crystal	symmetry	theory	remark	result
Zn3Mg5	#38	r2SCAN meta-GGA	-	volume of the conventional unit cell (16 atoms) 295.9 Å³; volume per atom 18.49 Å³
Al4PAs3	#6	PBEsol+D3	-	volume of the conventional unit cell 178.3 Å³; number of atoms in the cell 8
HgNa2K2As2	#166	r2SCAN+rVV10	-	volume of the conventional unit cell (hexagonal axes) 687.1 Å³; number of formula units Z 3
Pt5La	#191	MACE-MPA-0 (machine-learned potential)	-	volume of the conventional unit cell 114.5 Å³; number of formula units Z 1
Ag2Sb3S6	#12	r2SCAN meta-GGA	-	volume of the conventional unit cell 495.9 Å³; number of atoms in the cell 22; volume per atom 22.54 Å³
ZnAu2Al	P4/mmm	rMS-RPBEl	-	volume of the conventional unit cell (Z = 1) 63.16 Å³; volume per atom 15.79 Å³
Al2MnO5	#15	HSE06 hybrid DFT	-	volume of the conventional unit cell 285.4 Å³; number of atoms in the cell 32
InMg2	#141	r2SCAN meta-GGA	-	volume of the conventional unit cell 537.1 Å³; number of formula units Z 8
h-BN	-	DFT-LDA	-	volume of the conventional unit cell 34.46 Å³; number of formula units Z 2
AlGaIn2Sb4	#8	DFT (PBEsol)	-	volume of the conventional unit cell 507.1 Å³; number of atoms in the cell 16
Au5PtRuFe	#25	SevenNet-0 (machine-learned potential)	doubtful: it relaxed to a cell whose proportions differ from the given one's by over 8%	volume of the conventional unit cell 133.9 Å³; number of atoms in the cell 8; volume per atom 16.74 Å³
Ni	Fm-3m	DFT-LDA	-	volume of the conventional unit cell (4 atoms) 40.14 Å³
Ta7B4C4	#71	r2SCAN+rVV10	-	volume of the conventional unit cell 321.3 Å³; number of formula units Z 2
IrRu4	#164	DFT (PBE)	-	volume of the conventional unit cell 139.1 Å³; number of formula units Z 2
In4HgSb4Se	#160	r2SCAN meta-GGA	-	volume of the conventional unit cell (hexagonal axes) 1028 Å³; number of atoms in the cell 30
RuBa2N2	#139	r2SCAN meta-GGA	-	volume of the conventional unit cell (Z = 2) 226.8 Å³